First-principles data

When PbTlI3 (Cmcm, orthorhombic) is calculated with r2SCAN shifted to the HSE06 gap + SOC, the theoretical absorption onset energy minus bandgap is 0.22 eV, the direct absorption onset at α = 10 μm⁻¹ is 2.58 eV, the α_direct at λ = 589 nm is 0.72 per μm and the limiting efficiency of a 0.5-micrometre-thick solar cell based on the direct absorption spectrum is 18.2 %.
We ran r2SCAN on Pd2Ca5 (C2/c, monoclinic) and found that its elastic constant C46 is -0.9 GPa.
We ran r2SCAN on NiYC2 (Amm2, orthorhombic) and found that its incompressibility is 166 GPa.
We ran r2SCAN+rVV10 on AlAuSrBa (R3m, rhombohedral) and found that its electron occupation of the 5p subshell per barium atom is 6.0, its Ba 5p-band center vs. E_F (occupied states) is -14.25 eV, its electron occupation of the 5d subshell per gold atom is 9.7, its Au 5d-band center vs. E_F (occupied states) is -5.01 eV, its electron occupation of the 3p subshell per aluminum atom is 2.9 and its Al 3p-band center vs. E_F (occupied states) is -1.97 eV.
We ran r2SCAN with the gap of HSE06, with independent particles on Gd3InO6 (R-3) and found that its imaginary part of the film's refractive index at 193 nm is 0.44 and its film RI at 193 nm is 2.66.
When Zn2LaBiO6 (R-3) (+5.4% shear strain between [11-20] and [1-100]) is calculated with HSE06, the mean nearest-neighbour distance is 2.044 Å, the shortest La nearest-neighbour distance is 2.406 Å and the longest La bond length in the first coordination shell is 2.464 Å.
When Mg on In's site in InAl2P3 (Cc) (in the growth that favours it most) is calculated with r2SCAN with HSE06 band edges, the formation energy for E_F in the middle of the band gap is 0.49 eV.
When the (010) facet of AlLa2Si (Pmc21, orthorhombic) (slab thickness = 6.1 Å) is calculated with HSE06, the theoretical band gap E_g is 0.00 eV.
When Cu2Ba2P2Te2O13 (C2/c, monoclinic) (T/K = 300) is calculated with r2SCAN, the upper cut-off frequency enclosing 50% of the integrated spectral thermal conductivity κ(ω) for 100 nm grains is 44 cm^-1 and the upper cut-off frequency enclosing 90% of the integrated spectral thermal conductivity κ(ω) for 100 nm grains is 201 cm^-1.
When Sn5Pd2Mg4 (P2/m, monoclinic) is calculated with r2SCAN, the theoretical band gap E_g is 0.00 eV.
When Ga4CuCoSc2 (Amm2, orthorhombic) is calculated with r2SCAN, the average QTAIM charge of Sc is 1.54 e, the average QTAIM charge of Co is -0.85 e, the average QTAIM charge of Cu is -0.80 e and the average QTAIM charge of Ga is -0.36 e.
When Zn5Ti (Cmmm, orthorhombic) is calculated with PET-MAD-S 1.6 (machine-learned potential), the G_VRH is 45.75 GPa, the VRH-averaged elastic modulus E is 117.3 GPa, the VRH Poisson's ratio is 0.282, the longitudinal acoustic velocity (polycrystalline average) is 4.588 km s⁻¹, the aggregate shear-wave velocity V_S is 2.527 km s⁻¹ and the Debye temperature Θ_D from the average sound velocity is 344.0 K.